Simulation summary

Crystal  Space group  Functional  Excess of the smallest direct bandgap over the fundamental bandgap at the DD-r2SCANH level [eV]
WSeBr4  Cc  DD-r2SCANH with spin-orbit coupling  0.06
BBe$_{2}$F$_{2}$O$_{3}$Rb  R32  DD-r2SCANH with spin-orbit coupling  0.01